According to PET-MAD-S 1.6 (machine-learned potential), trigonal Pb2H2O2ClBr [P3m1, #156] has a volume of the unit cell of 157.0 Å³, a number of formula units Z of 1 and a volume per atom of 19.62 Å³.
According to r²SCAN, trigonal Sr3Ga3Ge2SbO14 [P321, #150] has a conventional cell volume (Z = 1) of 312.0 Å³.
At the r²SCAN level, hexagonal TiWN2 [P63/mmc, #194] shows a unit cell volume of 78.96 Å³ and a number of atoms in the cell of 8.
According to PBEsol, tetragonal Sr3Au2Fe2O5Se2 [I4/mmm, #139] has a cell volume (28 atoms) of 428.0 Å³.
According to PET-OMat-S (machine-learned potential), tetragonal Cs2TiClBr5 [I4mm, #107] has a unit cell volume (18 atoms) of 667.1 Å³.
At the PBEsol+U level, Ge2STe [P4/mmm] shows a cell volume V (4 atoms) of 91.11 Å³.
According to r²SCAN, cubic thorium oxide has a unit cell volume (12 atoms) of 175.8 Å³.
According to PBEsol, tetragonal V2MoPd [P4/nmm, #129] has a unit cell volume of 111.7 Å³, a number of formula units Z of 2 and a volume per atom of 13.96 Å³.